Ca5Si2N6 (space group C2/m), substitutional Tm on the Ca site, site 4i at 0.09 0 0.71, in the growth that favours it most | r²SCAN with HSE06 band edges (remark: further charges may be stable) | formation energy ΔEf with the Fermi level at the center of the bandgap: 0.36 eV
La4Al2O9 (space group P21/c), La monovacancy, site 4e at 0.17 0.63 0.57, in the growth that favours it most | r²SCAN with HSE06 band edges (remark: further charges may be stable) | formation energy ΔEf with the Fermi level at the center of the bandgap: 2.04 eV
tetragonal BTO (space group P4mm), substitutional Zr on the Ba site, in the growth that favours it most | r²SCAN with HSE06 band edges (remark: further charges may be stable; By its imaginary polar vibration the perfect crystal would distort at 0 K, and these numbers are for the undistorted form) | formation energy ΔEf with the Fermi level at the center of the bandgap: -1.73 eV
marcasite-type RuSb2 (space group Pnnm), Te on Sb's site, in the growth that favours it most | r²SCAN with HSE06 band edges (remark: further charges may be stable) | formation energy ΔEf with the Fermi level at the center of the bandgap: 0.09 eV
orthorhombic cadmium diphosphide, substitutional As on the P site, site 4a at 0.12 0.44 0.35, in the growth that favours it most | r²SCAN with HSE06 band edges | formation energy ΔEf with the Fermi level at the center of the bandgap: 0.13 eV
pyrope garnet Mg3Al2Si3O12, substitutional Be on the Al site, in the growth that favours it most | r²SCAN with HSE06 band edges (remark: further charges may be stable) | formation energy ΔEf with the Fermi level at the center of the bandgap: 1.54 eV
Zn2TaN3 (space group Cmc21), substitutional Ti on the Ta site, in equilibrium with the phases into which the crystal would decompose | r²SCAN with HSE06 band edges | formation energy ΔEf with the Fermi level at the center of the bandgap: 0.98 eV
CuGa2AsSe2 (space group I-4m2), Se antisite on the As site, in the growth that favours it most | r²SCAN with HSE06 band edges | formation energy ΔEf with the Fermi level at the center of the bandgap: 0.37 eV
antifluorite potassium telluride, K monovacancy, in the growth that favours it most | r²SCAN+rVV10 with HSE06 band edges (remark: further charges may be stable) | formation energy ΔEf with the Fermi level at the center of the bandgap: 0.86 eV
wurtzite zinc(II) oxide (space group P63mc), substitutional N on the O site, in the growth that favours it most | r²SCAN with HSE06 band edges | formation energy ΔEf with the Fermi level at the center of the bandgap: 2.41 eV
Sr3Te2S (space group I4/mmm), N on Te's site, in the growth that favours it most | r²SCAN+rVV10 with HSE06 band edges | formation energy ΔEf with the Fermi level at the center of the bandgap: 1.67 eV
Hf2N2S (space group Immm), H at an interstitial site, in the growth that favours it most | r²SCAN with HSE06 band edges | formation energy ΔEf with the Fermi level at the center of the bandgap: 1.23 eV
pyrochlore yttrium pyrogermanate, substitutional F on the O site, site 48f at 0.42 0.12 0.12, in the growth that favours it most | r²SCAN with HSE06 band edges (remark: further charges may be stable) | formation energy ΔEf with the Fermi level at the center of the bandgap: 0.08 eV
P-copper(I) tetrathiomolybdate, substitutional Nb on the Mo site, in the growth that favours it most | r²SCAN+rVV10 with HSE06 band edges | formation energy ΔEf with the Fermi level at the center of the bandgap: 0.42 eV
RbC4N5 (space group P21/c), C monovacancy, site 4e at 0.45 0.74 0.65, in equilibrium with the phases into which the crystal would decompose | r²SCAN with HSE06 band edges | formation energy ΔEf with the Fermi level at the center of the bandgap: 1.75 eV
CuAl3As2Se2 (space group P-4m2), Se antisite on the As site, in the growth that favours it most | r²SCAN with HSE06 band edges (remark: further charges may be stable) | formation energy ΔEf with the Fermi level at the center of the bandgap: 0.76 eV
Ge5Si11 (space group P1), substitutional B on the Ge site, site 1a at 0 0 0, in the growth that favours it most | r²SCAN with HSE06 band edges | formation energy ΔEf with the Fermi level at the center of the bandgap: 0.68 eV
La4N2Se3 (space group C2/c), native N interstitial, in the growth that favours it most | r²SCAN+rVV10 with HSE06 band edges (remark: further charges may be stable) | formation energy ΔEf with the Fermi level at the center of the bandgap: 2.45 eV
reidite (zirconium orthosilicate) (space group I41/a), substitutional Al on the Zr site, in the growth that favours it most | r²SCAN with HSE06 band edges (remark: further charges may be stable) | formation energy ΔEf with the Fermi level at the center of the bandgap: 1.92 eV
CdZnO2 (space group Pna21), Zn monovacancy, in the growth that favours it most | r²SCAN with HSE06 band edges (remark: further charges may be stable) | formation energy ΔEf with the Fermi level at the center of the bandgap: 4.59 eV
CdAlSbTe (space group R3m), H at an interstitial site, in the growth that favours it most | r²SCAN+rVV10 with HSE06 band edges | formation energy ΔEf with the Fermi level at the center of the bandgap: 1.84 eV
Cu2CdSiTe2S2 (space group Fmm2), Cd monovacancy, in the growth that favours it most | r²SCAN with HSE06 band edges | formation energy ΔEf with the Fermi level at the center of the bandgap: 0.37 eV
orpiment (As2S3) (space group P21/c), Pr on As's site, site 4e at 0.1 0.31 0.23, in the growth that favours it most | r²SCAN+rVV10 with HSE06 band edges (remark: further charges may be stable) | formation energy ΔEf with the Fermi level at the center of the bandgap: 1.22 eV
CsYCdSe3 (space group Cmcm), Cd monovacancy, in the growth that favours it most | r²SCAN+rVV10 with HSE06 band edges (remark: further charges may be stable) | formation energy ΔEf with the Fermi level at the center of the bandgap: 0.18 eV
zinc metagermanate ilmenite, H at an interstitial site, in the growth that favours it most | r²SCAN with HSE06 band edges | formation energy ΔEf with the Fermi level at the center of the bandgap: 0.24 eV
Si2ON2 (space group Cmc21), Ge on Si's site, in the growth that favours it most | r²SCAN with HSE06 band edges | formation energy ΔEf with the Fermi level at the center of the bandgap: 1.48 eV
SrMgF4 (space group Cmc21), Li on Sr's site, in the growth that favours it most | r²SCAN with HSE06 band edges (remark: further charges may be stable) | formation energy ΔEf with the Fermi level at the center of the bandgap: -0.88 eV
stannite CuZn2InSe4, substitutional Cr on the Zn site, in the growth that favours it most | r²SCAN with HSE06 band edges | formation energy ΔEf with the Fermi level at the center of the bandgap: 1.04 eV
Ag2InGaO4 (space group P-3m1), Si on Ga's site, in equilibrium with the phases into which the crystal would decompose | r²SCAN with HSE06 band edges | formation energy ΔEf with the Fermi level at the center of the bandgap: 1.63 eV
wurtz-kesterite Ag2CdSnS4, substitutional Er on the Cd site, in the growth that favours it most | r²SCAN+rVV10 with HSE06 band edges | formation energy ΔEf with the Fermi level at the center of the bandgap: 0.93 eV
ZnInGaO4 (space group R3m), P on Zn's site, in the growth that favours it most | r²SCAN with HSE06 band edges (remark: further charges may be stable) | formation energy ΔEf with the Fermi level at the center of the bandgap: -2.73 eV
AgIn3P2Se2 (space group P-4m2), substitutional Ni on the In site, site 1d at 0 0 0.5, in the growth that favours it most | r²SCAN+rVV10 with HSE06 band edges (remark: further charges may be stable) | formation energy ΔEf with the Fermi level at the center of the bandgap: 2.04 eV